First-principles data

r²SCAN+U run on anatase TiO2 [I41/amd] finished: volume of the unit cell = 137.6 Å³, number of atoms in the cell = 12
PET-OMAD-S+D3(BJ) (machine-learned potential) run on MgZnS2 [I-42d] finished: conventional cell volume = 324.0 Å³, number of atoms in the cell = 16, volume per atom = 20.25 Å³
r2SCAN run on La3Sn7 [Cmmm] finished: unit cell volume (Z = 2) = 577.2 Å³
PBEsol run on Rb2AgInBrCl5 [I4mm] finished: volume of the conventional unit cell = 562.3 Å³, number of atoms in the cell = 20
PBE0 run on CsBi3Se5 [Pnma] finished: volume of the conventional unit cell = 1203 Å³, number of atoms in the cell = 36, volume per atom = 33.41 Å³
vdW-DF3-opt2 run on Ge2N2O [Cmc21] finished: unit cell volume (20 atoms) = 276.5 Å³
r2SCAN run on Mg6Se4TeS [Cm] finished: unit-cell volume = 640.1 Å³, number of atoms in the cell = 24
r2SCAN run on rhombohedral YOF [R-3m] finished: conventional cell volume (hexagonal axes, Z = 6) = 236.0 Å³, volume per atom = 13.11 Å³
PBE run on SrPdN [P42/mmc] finished: cell volume = 114.5 Å³, number of atoms in the cell = 6
r²SCAN+rVV10 run on BeZnSi2P4 [I-4] finished: unit cell volume (16 atoms) = 282.7 Å³, volume per atom = 17.67 Å³
r2SCAN run on ScRu2Be2 [P4/mbm] finished: unit cell volume = 123.0 Å³, number of atoms in the cell = 10, volume per atom = 12.30 Å³
PBEsol run on Cs4Sn3PbCl12 [Im-3m] finished: cell volume = 1359 Å³, number of atoms in the cell = 40
r2SCAN run on LaLu5Bi2O6 [Cm] finished: unit cell volume (28 atoms) = 514.9 Å³
MACE-MPA-0 (machine-learned potential) run on CoNi5 [Cmmm] finished: cell volume = 131.4 Å³, number of atoms in the cell = 12
r²SCAN+D3(BJ)-ATM run on Ba2Sr2AsSbCl2 [P2/m] finished: cell volume V = 284.6 Å³, number of formula units Z = 1
r2SCAN run on La3Pd3GeP2 [P63/mmc] finished: cell volume (Z = 2) = 392.4 Å³
MS1 run on GaAl3NAs3 [P3m1] finished: unit-cell volume (8 atoms) = 157.6 Å³, volume per atom = 19.70 Å³
r²SCAN+rVV10 run on Ca7SCl12 [R-3] finished: cell volume (hexagonal axes, 60 atoms) = 1705 Å³
PBEsol run on HfZr2CN2 [Imm2] finished: volume of the unit cell = 143.5 Å³, number of formula units Z = 2
r²SCAN+U run on RbCoVF6 [C2/c] finished: volume of the unit cell = 558.7 Å³, number of formula units Z = 4
r²SCAN+rVV10 run on NaFeAs [P4/nmm] finished: unit-cell volume (Z = 2) = 111.4 Å³
HSEsol run on K3MgCoBiO6 [C2] finished: cell volume V (Z = 2) = 316.2 Å³, volume per atom = 13.18 Å³
PBEsol run on Nb3W2Mo [P4mm] finished: unit-cell volume (6 atoms) = 98.52 Å³
MS1 run on La8Sb3As2S3 [C2/m] finished: unit cell volume (32 atoms) = 962.5 Å³